crystal; symmetry; functional; result
W2GaCuO8; C2/c, No. 15; PBEsol; "cell volume 512.5 Å³; number of formula units Z 4; volume per atom 10.68 Å³"
Y2La3Mg; P4/mmm, No. 123; MACE-MPA-0 (machine-learned potential); "unit cell volume 203.4 Å³; number of atoms in the cell 6; volume per atom 33.90 Å³"